DFT results

We ran hybrid DFT (HSE06) on tetragonal BeCu2Cl4 [No. 121] and found that its cell volume V (14 atoms) is 295.6 Å³.
We ran hybrid DFT (HSE06) on cubic Ti3Sn [No. 223] and found that its volume of the conventional unit cell is 141.8 Å³, its number of formula units Z is 2 and its volume per atom is 17.73 Å³.
When tetragonal AgAlPbSe4 [No. 82] is calculated with PET-OMAD-S (machine-learned potential), the cell volume is 377.2 Å³ and the number of atoms in the cell is 14.
We ran r²SCAN+U on monoclinic Mn5VO8 [No. 8] and found that its unit cell volume is 316.7 Å³ and its number of atoms in the cell is 28.
When Ti4GaAl3 [Pmmm] is calculated with MACE-MPA-0 (machine-learned potential), the volume of the conventional unit cell is 128.0 Å³ and the number of formula units Z is 1.
When cubic Er3Pd8Sb4 [No. 225] is calculated with DFT (r2SCAN), the unit cell volume (Z = 8) is 2261 Å³ and the volume per atom is 18.84 Å³.
When Hf2RhIn [P4/mmm] is calculated with DFT (r2SCAN), the unit cell volume is 76.96 Å³ and the number of formula units Z is 1.
We ran DFT (r2SCAN) on monoclinic Sc4N2S3 [No. 12] and found that its unit cell volume (Z = 2) is 313.9 Å³ and its volume per atom is 17.44 Å³.
When chalcopyrite ZnSnSb2 is calculated with PET-MAD-S 1.6+D3(BJ) (machine-learned potential), the cell volume (16 atoms) is 493.5 Å³ and the volume per atom is 30.84 Å³.
When tetragonal HfCo2NiGe2 [No. 115] is calculated with DFT (PBEsol), the cell volume V (6 atoms) is 82.83 Å³ and the volume per atom is 13.81 Å³.
We ran DFT (PBEsol) on tetragonal La2Ni2In [No. 127] and found that its unit cell volume (Z = 2) is 215.4 Å³.
When trigonal GeBi2Sb2S7 [No. 156] is calculated with rVV10, the volume of the unit cell (Z = 1) is 301.8 Å³.
When CrMnSn4 [P4/nbm] is calculated with DFT (r2SCAN), the cell volume (Z = 2) is 256.7 Å³.
We ran DFT (r2SCAN) on rhombohedral Pd4Zn [No. 166] and found that its cell volume V (hexagonal axes) is 219.6 Å³ and its number of atoms in the cell is 15.
When In2AlP3 [P-3m1] is calculated with PET-OMAD-S (machine-learned potential), the volume of the unit cell (Z = 1) is 112.9 Å³.
We ran DFT (r2SCAN) on rhombohedral Mg2AlTi9N12 [No. 160] and found that its cell volume (hexagonal axes) is 695.5 Å³ and its number of atoms in the cell is 72.
We ran r²SCAN+rVV10 on orthorhombic Y2CuS [No. 63] and found that its volume of the unit cell is 341.1 Å³ and its number of formula units Z is 4.
When cubic Mg6NiO8 [No. 225] is calculated with HSE12, the volume of the unit cell is 571.6 Å³, the number of formula units Z is 4 and the volume per atom is 9.527 Å³.
When tetragonal Ac2HfN2S2 [No. 139] is calculated with SevenNet-0 (machine-learned potential), the unit-cell volume (Z = 2) is 276.9 Å³ and the volume per atom is 19.78 Å³.
When CdCl2-type CdBr2 is calculated with PET-MAD-S 1.6+D3(BJ) (machine-learned potential), the unit cell volume (hexagonal axes) is 258.6 Å³, the number of formula units Z is 3 and the volume per atom is 28.73 Å³.
We ran DFT (LDA) on zinc-blende CdTe [F-43m] and found that its unit cell volume is 268.4 Å³, its number of formula units Z is 4 and its volume per atom is 33.55 Å³.
When face-centered cubic Ir is calculated with DFT (LDA), the cell volume (4 atoms) is 55.90 Å³.
When rock salt NdS is calculated with MACE-MPA-0 (machine-learned potential), the unit-cell volume (Z = 4) is 190.5 Å³.
When tetragonal Hf2Ni [No. 140] is calculated with SCAN+rVV10, the conventional cell volume (12 atoms) is 204.3 Å³.
When monoclinic Sc2Ni2Zn3 [No. 12] is calculated with DFT (r2SCAN), the unit-cell volume is 214.8 Å³ and the number of formula units Z is 2.
When triclinic K5Bi5Te4S6 [No. 2] is calculated with r²SCAN+rVV10, the unit-cell volume is 606.4 Å³ and the number of atoms in the cell is 20.
When Sc2TiAlO6 [P4/mmm] is calculated with DFT (PBEsol), the cell volume V (Z = 1) is 102.1 Å³.
We ran PET-OMat-S (machine-learned potential) on orthorhombic VCoSi [No. 62] and found that its volume of the conventional unit cell is 144.8 Å³ and its number of formula units Z is 4.
We ran SevenNet-l3i5 (machine-learned potential) on Pd3Bi2O2 [R-3m] and found that its volume of the conventional unit cell (hexagonal axes, 21 atoms) is 398.7 Å³.
When Cd2SSe [R-3m] is calculated with DFT (PBE), the unit cell volume (hexagonal axes) is 267.3 Å³, the number of formula units Z is 3 and the volume per atom is 22.27 Å³.
We ran r²SCAN+D3(BJ) on cubic Sc3WO [No. 221] and found that its cell volume (Z = 1) is 81.31 Å³.
When orthorhombic CaHgSn [No. 62] is calculated with r²SCAN+rVV10, the conventional cell volume (Z = 4) is 313.3 Å³ and the volume per atom is 26.11 Å³.